Simulation summary

compound & space group & functional & result \\
\hline
cubic TiVFe₄ & F4̄3m, No. 216 & r²SCAN & imaginary part of the dielectric constant due to interband transitions at 0.5 eV 70; imaginary part of the dielectric constant due to interband transitions at 0.75 eV 67; imaginary part of the dielectric constant due to interband transitions at 1 eV 34; imaginary part of the dielectric constant due to interband transitions at 1.25 eV 34; imaginary part of the dielectric constant due to interband transitions at 1.5 eV 41; imaginary part of the dielectric constant due to interband transitions at 2 eV 32 \\
orthorhombic SrAgAl₂Si & Imm2, No. 44 & r²SCAN & elastic stiffness constant C44 55.6 GPa; elastic stiffness constant C55 59.2 GPa; elastic stiffness constant C66 39.2 GPa \\
zinc-blende ZnTe(110) deposited on rhombohedral Ba₂BiSbO₆(101̄4) & - & r2SCAN+rVV10 & work of separation (WoS) 0.527 J m-2; smallest cross-interface atomic separation 1.96 angstrom; interface dipole potential 1.42 eV \\
MgBeO2 & Pna21 & r²SCAN & energy offset between the first and second valence bands 0.14 eV \\